| Compound | Symmetry | Method | Density-of-states mass of conduction electrons [m0] | Effective conduction band density of states (300 K) [per cm³] | Energy separation to the next conduction band [eV] | Effective hole mass [m0] | Hole density-of-states effective mass [m0] | N<sub>V</sub> (300 K) [per cm³] |
|---|---|---|---|---|---|---|---|---|
| Sc<sub>2</sub>Zr<sub>8</sub>O<sub>19</sub> | P-4m2 | r2SCAN | 1.1 | 2.9e+19 | 1.35 | 6.5 | 6.8 | 4.4e+20 |